Ca5 Sr4 (space group #139) by r2SCAN => electric field gradient Vzz at Sr -0.16 ×10²¹ V/m², EFG asymmetry parameter η at the Sr site 0.94, unsigned quadrupole coupling constant (QCC) of Sr 1.16 MHz, highest Sr NQR frequency 0.180 MHz
Au1 Cu1 La1 Sn2 (space group #129) by r2SCAN => electric field gradient Vzz at La 1.60 ×10²¹ V/m², EFG asymmetry parameter η at the La site 0.00, unsigned quadrupole coupling constant (QCC) of La 7.97 MHz, highest La NQR frequency 1.71 MHz
Fe1 Ga12 Ho4 (space group #229) by r2SCAN => electric field gradient Vzz at Fe 0.00 ×10²¹ V/m²
Ge1 I8 Sr3 (space group #21) by r2SCAN+rVV10 => electric field gradient Vzz at Ge -0.76 ×10²¹ V/m², EFG asymmetry parameter η at the Ge site 0.53, unsigned quadrupole coupling constant (QCC) of Ge 3.61 MHz, highest Ge NQR frequency 0.588 MHz
Cu1 Pd1 Sb4 (space group #14) by r2SCAN => electric field gradient Vzz at Pd -1.86 ×10²¹ V/m², EFG asymmetry parameter η at the Pd site 0.38, unsigned quadrupole coupling constant (QCC) of Pd 29.6 MHz, highest Pd NQR frequency 8.66 MHz, electric field gradient Vzz at Cu -0.99 ×10²¹ V/m², EFG asymmetry parameter η at the Cu site 0.27
O8 Se2 Zr1 (space group #62) by r2SCAN => electric field gradient Vzz at Zr 4.26 ×10²¹ V/m², EFG asymmetry parameter η at the Zr site 0.96, unsigned quadrupole coupling constant (QCC) of Zr 18.1 MHz, highest Zr NQR frequency 4.82 MHz
Ca1 Ge2 Rh1 Y1 (space group #12) by r2SCAN => electric field gradient Vzz at Rh -5.37 ×10²¹ V/m², EFG asymmetry parameter η at the Rh site 0.99
Au5 Ba2 Ga3 (space group #72) by r2SCAN => electric field gradient Vzz at Ba -2.20 ×10²¹ V/m², EFG asymmetry parameter η at the Ba site 0.10, unsigned quadrupole coupling constant (QCC) of Ba 12.6 MHz, highest Ba NQR frequency 6.29 MHz
Co2 Mg1 Y2 (space group #127) by r2SCAN => electric field gradient Vzz at Y 6.20 ×10²¹ V/m², EFG asymmetry parameter η at the Y site 0.11, electric field gradient Vzz at Mg 1.13 ×10²¹ V/m², EFG asymmetry parameter η at the Mg site 0.00, unsigned quadrupole coupling constant (QCC) of Mg 5.44 MHz, highest Mg NQR frequency 1.63 MHz
Ba1 Ga2 Te4 (space group #125) by r2SCAN+rVV10 => electric field gradient Vzz at Ba 3.39 ×10²¹ V/m², EFG asymmetry parameter η at the Ba site 0.00, unsigned quadrupole coupling constant (QCC) of Ba 19.3 MHz, highest Ba NQR frequency 9.67 MHz, electric field gradient Vzz at Te -37.0 ×10²¹ V/m², EFG asymmetry parameter η at the Te site 0.39
Al1 Ca6 Mg3 (space group #11) by r2SCAN => electric field gradient Vzz at Al -0.54 ×10²¹ V/m², EFG asymmetry parameter η at the Al site 0.68, unsigned quadrupole coupling constant (QCC) of Al 1.92 MHz, highest Al NQR frequency 0.536 MHz
Ba1 Sn2 (space group #227) by r2SCAN => electric field gradient Vzz at Ba 0.00 ×10²¹ V/m², electric field gradient Vzz at Sn 13.8 ×10²¹ V/m², EFG asymmetry parameter η at the Sn site 0.00
Al1 Ca3 (space group #62) by r2SCAN => electric field gradient Vzz at Al 1.87 ×10²¹ V/m², EFG asymmetry parameter η at the Al site 0.66, unsigned quadrupole coupling constant (QCC) of Al 6.62 MHz, highest Al NQR frequency 1.85 MHz
Mg2 O8 V3 (space group #12) by r2SCAN+U => electric field gradient Vzz at Mg -0.99 ×10²¹ V/m², EFG asymmetry parameter η at the Mg site 0.46, unsigned quadrupole coupling constant (QCC) of Mg 4.76 MHz, highest Mg NQR frequency 1.38 MHz
Cr1 S1 Te1 (space group #156) by r2SCAN+rVV10 => electric field gradient Vzz at Cr -0.78 ×10²¹ V/m², EFG asymmetry parameter η at the Cr site 0.00, unsigned quadrupole coupling constant (QCC) of Cr 2.83 MHz, highest Cr NQR frequency 1.42 MHz, electric field gradient Vzz at Te -27.9 ×10²¹ V/m², EFG asymmetry parameter η at the Te site 0.00
Na1 S1 Sb1 Te1 (space group #160) by r2SCAN+rVV10 => electric field gradient Vzz at Na 0.021 ×10²¹ V/m², EFG asymmetry parameter η at the Na site 0.00, unsigned quadrupole coupling constant (QCC) of Na 0.053 MHz, highest Na NQR frequency 0.027 MHz, electric field gradient Vzz at Sb 0.195 ×10²¹ V/m², EFG asymmetry parameter η at the Sb site 0.00
Ba2RhZnN (space group P21/m) by r2SCAN+rVV10 => electric field gradient Vzz at N -0.76 ×10²¹ V/m², EFG asymmetry parameter η at the N site 0.53, unsigned quadrupole coupling constant (QCC) of N 0.378 MHz, highest N NQR frequency 0.333 MHz
Cs4La3CeTe8 (space group R-3m) by r2SCAN+rVV10 => electric field gradient Vzz at La 2.22 ×10²¹ V/m², EFG asymmetry parameter η at the La site 0.11, unsigned quadrupole coupling constant (QCC) of La 11.0 MHz, highest La NQR frequency 2.36 MHz
Hf2 N6 U3 Zr1 (space group #12) by r2SCAN => electric field gradient Vzz at Hf 0.17 ×10²¹ V/m², EFG asymmetry parameter η at the Hf site 0.37, unsigned quadrupole coupling constant (QCC) of Hf 13.8 MHz, highest Hf NQR frequency 2.92 MHz, electric field gradient Vzz at Zr 0.26 ×10²¹ V/m², EFG asymmetry parameter η at the Zr site 0.42
Ga3 Ir1 Ti2 (space group #194) by r2SCAN => electric field gradient Vzz at Ti -3.67 ×10²¹ V/m², EFG asymmetry parameter η at the Ti site 0.04, unsigned quadrupole coupling constant (QCC) of Ti 21.9 MHz, highest Ti NQR frequency 4.70 MHz
Ba2 Cs1 O6 Re1 (space group #148) by r2SCAN => electric field gradient Vzz at Cs 13.2 ×10²¹ V/m², EFG asymmetry parameter η at the Cs site 0.00, unsigned quadrupole coupling constant (QCC) of Cs 1.09 MHz, highest Cs NQR frequency 0.234 MHz, electric field gradient Vzz at Ba 9.28 ×10²¹ V/m², EFG asymmetry parameter η at the Ba site 0.00
C6H6CuN2O4 (space group #15) by r2SCAN+rVV10 => electric field gradient Vzz at Cu -14.5 ×10²¹ V/m², EFG asymmetry parameter η at the Cu site 0.15, unsigned quadrupole coupling constant (QCC) of Cu 77.3 MHz, highest Cu NQR frequency 38.8 MHz, electric field gradient Vzz at N -7.13 ×10²¹ V/m², EFG asymmetry parameter η at the N site 0.47
Ag2 Ba1 Cl8 Sb1 (space group #2) by r2SCAN+rVV10 => electric field gradient Vzz at Sb 4.01 ×10²¹ V/m², EFG asymmetry parameter η at the Sb site 0.48, unsigned quadrupole coupling constant (QCC) of Sb 52.7 MHz, highest Sb NQR frequency 15.2 MHz
Cs3Ce2YSe6 (space group C2/m) by r2SCAN+rVV10 => electric field gradient Vzz at Y 1.39 ×10²¹ V/m², EFG asymmetry parameter η at the Y site 0.10